Calculated properties

C14H14N4O6 [P-1] | r²SCAN+rVV10 | E_above_hull: 429 meV per atom | E_coh per atom: 4.80 eV/atom | mass density: 1.63 g/cm3
MgSiO3 [R3c] | r2SCAN meta-GGA | minimum optical phonon frequency ω_min at the Γ point (imaginary modes negative): 282.7 cm⁻¹ | lattice thermal conductivity (κ_xx + κ_yy + κ_zz)/3 at room temperature: 20.30 W/mK | κ_L perpendicular to c at room temperature: 20.46 W/mK | lattice thermal conductivity κ_L along c at room temperature: 19.98 W/mK | directionally averaged lattice thermal conductivity at room temperature without isotope scattering: 20.62 W/mK [measured: MgSiO3 (enstatite, Pbca): thermal conductivity = 4.5 W/(m K) (298 K, average of literature measurements, mostly 20-35 C), thermal conductivity = 4.47 W/(m K) (293 K)]
RhAuBi2 [P-3m1] | r2SCAN meta-GGA | mass density: 12.71 g/cm3 | energy above the lowest-energy combination of other phases: 54 meV per atom | E_coh per atom: 3.47 eV/atom | density of states at the Fermi energy: 0.57 per eV per atom
MgGa2TeSe3 [P1] | r²SCAN+rVV10 | electron effective mass m_e* at 11° to [11−1]: 0.20 m₀ | electron effective mass m_e* at 12° to [1−10]: 0.21 m₀ | electron m* at 20° relative to the a–b plane normal: 0.28 m₀